First-principles data

Hf₂Bi in I4/mmm, tetragonal | r2SCAN+rVV10 | unit cell volume (Z = 4) 275.2 Å³
V2AgGa in P4/mmm | r2SCAN+SOC | unit cell volume (4 atoms) 57.57 Å³
Pr2IrSi2 in C2/m | DFT (r2SCAN) | unit cell volume (Z = 4) 441.6 Å³ | volume per atom 22.08 Å³
Ti17N18 in P3m1 | r2SCAN+rVV10 | unit cell volume 331.1 Å³ | number of formula units Z 1
SC16 GaAs in Pa-3 | DFT (r2SCAN) | unit cell volume (Z = 8) 337.3 Å³
MgSn in Pm3̄m, cubic | DFT (PBEsol) | unit cell volume (Z = 1) 47.09 Å³
CsRb2TaTe5 in P21 | r2SCAN+rVV10 | unit cell volume 673.7 Å³ | number of formula units Z 2
CH₄N₂Se in Pmc2₁, orthorhombic | HSE06+D3 | unit cell volume 384.4 Å³ | number of atoms in the cell 32
SrCo₂Ga₂ in I4/mmm, tetragonal | DFT (r2SCAN) | unit cell volume 178.8 Å³ | number of atoms in the cell 10
Hf3Bi in Pm-3n | SCAN+rVV10 | unit cell volume 172.7 Å³ | number of formula units Z 2
BaNiO₃ in P6₃mc, hexagonal | DFT (PBE) | unit cell volume 136.8 Å³ | number of formula units Z 2 | volume per atom 13.68 Å³
YF₃ in P6₃/mmc, hexagonal | PET-MAD-S 1.6 (machine-learned potential) | unit cell volume (8 atoms) 92.66 Å³
MgYPdCu in F4̄3m, cubic | DFT (r2SCAN) | unit cell volume 298.1 Å³ | number of atoms in the cell 16
VSnO₄ in Cmmm, orthorhombic | PET-OMat-S+D3(BJ) (machine-learned potential) | unit cell volume 135.2 Å³ | number of formula units Z 2
ordered In₀.₄Ga₀.₆As in Cm, monoclinic | MACE-MPA-0+D3(BJ) (machine-learned potential) | unit cell volume (20 atoms) 503.1 Å³
La₃ZnIn₂ in P4/mmm, tetragonal | DFT (PBEsol) | unit cell volume 167.7 Å³ | number of formula units Z 1 | volume per atom 27.95 Å³
Fe₂B₂O₅ in P1̄, triclinic | BEEF-vdW | unit cell volume (18 atoms) 189.5 Å³
LaNbO₄ in I4₁/a, tetragonal | DFT (r2SCAN) | unit cell volume (24 atoms) 338.8 Å³
Rb₂CeNb₂O₇ in Cmcm, orthorhombic | r2SCAN+U | unit cell volume 724.8 Å³ | number of atoms in the cell 48 | volume per atom 15.10 Å³
Sr₂ZnSbS₅ in Cmc2₁, orthorhombic | DFT (r2SCAN) | unit cell volume 849.6 Å³ | number of atoms in the cell 36 | volume per atom 23.60 Å³
RbAg₃O₂ in Cccm, orthorhombic | DFT (r2SCAN) | unit cell volume 559.7 Å³ | number of atoms in the cell 24
Pd8Pb3Si in P-6m2 | PET-MAD-S 1.6 (machine-learned potential) | unit cell volume 207.8 Å³ | number of atoms in the cell 12
rhombohedral Bi₂Se₃ | HSE06+D3 | unit cell volume (hexagonal axes, Z = 3) 446.6 Å³
ordered Sr₀.₈Ca₀.₂S in I4/mmm, tetragonal | WC | unit cell volume (20 atoms) 519.6 Å³